Simulation summary

According to rVV10, AuAlCl4 (R-3m, rhombohedral) has a unit cell volume (hexagonal axes, 18 atoms) of 400.1 Å³.

According to HSE06, SrBa3Au4 (P3m1, trigonal) has a conventional cell volume of 325.3 Å³, a number of atoms in the cell of 8 and a volume per atom of 40.66 Å³.

At the r2SCAN+D4 level, Hg5Al2I2Cl6 (P-1, triclinic) shows a volume of the unit cell of 471.0 Å³, a number of atoms in the cell of 15 and a volume per atom of 31.40 Å³.

According to MACE-MPA-0 (machine-learned potential), Li4TaBiNb2O12 (R3, rhombohedral) has a cell volume (hexagonal axes) of 682.0 Å³, a number of atoms in the cell of 60 and a volume per atom of 11.37 Å³.

At the r2SCAN level, ZnC4H4S4 (C2) shows a volume of the unit cell of 435.6 Å³ and a number of formula units Z of 2.

According to r2SCAN, MgBeZn2Se4 (Ama2, orthorhombic) has a unit-cell volume (32 atoms) of 705.4 Å³.

According to r2SCAN, Hf2ZrNi4P4 (Pm, monoclinic) has a cell volume V of 159.6 Å³ and a number of formula units Z of 1.

According to PBEsol, DyCu4In (F-43m, cubic) has a cell volume V of 362.2 Å³ and a number of formula units Z of 4.